Computed values

## (110)-oriented Ti2MoAu surface (space group P4/mmm, No. 123), 6.8 Å film
HSE06 results
calculated band gap: 0.00 eV

## (31-2)-oriented SbSe2 surface (space group C2/m, No. 12), Se termination above Se, Se and SbSe, from the bulk band edges
r2SCAN+rVV10 results
surface electron affinity: 4.14 eV

## NiCu3In2 (space group P-3m1, No. 164), +2.4% biaxial strain in the (10-10) plane
PBEsol results
lowest optical phonon at the zone centre (negative if imaginary): 74.50 cm⁻¹

## (101)-oriented Hf5AlSn2 surface (space group I4/mcm, No. 140), Hf termination above Sn
r2SCAN results
work function: 3.75 eV

## Si2ON2 (space group Cmc21), Mn on Si's site
r2SCAN with HSE06 band edges results
remark: further charges may be stable
unpaired electrons (charge +1): 2
unpaired electrons (charge 0): 3
unpaired electrons (charge -1): 4
unpaired electrons (charge -2): 5

## Nb5Ga4 (space group P63/mcm, No. 193)
r2SCAN results
elastic constant (C11): 319 GPa
elastic constant (C12): 110 GPa
elastic constant (C13): 91.3 GPa
elastic constant (C33): 318 GPa
elastic constant (C44): 89.4 GPa

## C15H10O6Zn (space group P2/c)
r2SCAN+rVV10 shifted to the HSE06 gap results
refractive index at long wavelengths: 1.84
electronic permittivity: 3.38
refractive index at 589 nm: 1.91
birefringence at long wavelengths: 0.421
birefringence at 589 nm: 0.502
Abbe number: 15

## PbSn2As2 (space group R-3m, No. 166)
r2SCAN+rVV10 results
states at the Fermi level: 0.26 per eV per atom

## KNaFe2Br6 (space group C2/c, No. 15)
r2SCAN+U+rVV10 results
nearest neighbours (Fe–Br): 2.41 Å
nearest neighbours (Na–Br): 2.89 Å
nearest neighbours (K–Br): 3.31 Å

## Li2LaYCu4P4 (space group P-3m1, No. 164), 1 + 1 superlattice
r2SCAN results
volume: 15.5 Å³ per atom

## CuMgInTe3 (space group Cm, No. 8), p-type transport
HSE06 with spin–orbit coupling results
highest power factor over relaxation time (with a coefficient of at least 100 microvolt per K, 300 K): 5.9 ×10¹⁰ W/(m K² s)

## CaAuMnSi2 (space group I-4m2, No. 119)
HSE03 results
magnetic moment: 0.84 μB per atom

## Na2CrF4 (space group P21/c, No. 14)
r2SCAN+U results
bulk over shear modulus: 2.15
longitudinal sound speed: 5.02 km/s
transverse sound speed: 2.69 km/s
mean sound speed: 3.00 km/s
Debye temperature: 384 K
minimum lattice thermal conductivity: 1.1 W/(m K)

## Al2CS (space group P-3m1, No. 164)
r2SCAN results
electronic permittivity by r2SCAN: 5.14

## Fr2(OH)Br (space group P21/m, No. 11)
r2SCAN+rVV10 results
calculated least direct gap: 3.63 eV
calculated band gap with spin-orbit coupling: 3.33 eV
calculated least direct gap with spin-orbit coupling: 3.54 eV

## Bi2CuPtO6 (space group P21/c, No. 14), at 600 K
r2SCAN results
lattice thermal conductivity within one 100 nm grain (a): 2.9 W/(m K)
lattice thermal conductivity within one 100 nm grain (b): 2.2 W/(m K)
lattice thermal conductivity within one 100 nm grain (c): 2.0 W/(m K)

## Y3BiO2S4 (space group Cm, No. 8)
HSE06 results
calculated band gap: 2.56 eV

## NaPdInF6 (space group P-31c, No. 163)
r2SCAN results
energy above hull: 33 meV/atom
cohesive energy: 3.80 eV/atom
density: 4.64 g/cm³

## NASICON-type RbTi2(PO4)3
PBE results
lattice constant a: 8.440 Å
lattice constant c: 23.795 Å
observed: a = 8.35, c = 23.43 Å (rhombohedral)

## lanthanum fluoride molybdate (LaMoO4F) (space group P21/c, No. 14)
r2SCAN results
electron density of states mass: 6.5 m_e
effective density of conduction states at 300 K: 4.1e+20 per cm³
distance to the next conduction band: 0.00 eV
hole mass: 5.7 m_e
hole density of states mass: 7.6 m_e
effective density of valence states at 300 K: 5.3e+20 per cm³

## MgNi2Ge2 (space group I4/mmm, No. 139)
r2SCAN results
absorption of a small sphere in water (400 to 700 nm): 21 μm²/μm³
absorption of a small sphere in water (700 to 1350 nm): 4.9 μm²/μm³

## TaFe2Rh (space group P4/mmm, No. 123)
r2SCAN results
remark: the magnetic order is undecided
magnetic moment: 1.25 μB per atom

## tetragonal MoO2(100)/tetragonal TaP(001)
r2SCAN+rVV10 results
shortest distance across: 2.01 Å
contact potential: 1.14 eV

## Sr2MgUO6 (space group P21/c)
r2SCAN results
elastic constant (C44): 70.7 GPa
elastic constant (C55): 62.8 GPa
elastic constant (C66): 48.9 GPa
elastic constant (C15): -1.0 GPa
elastic constant (C25): 1.2 GPa
elastic constant (C35): 0.3 GPa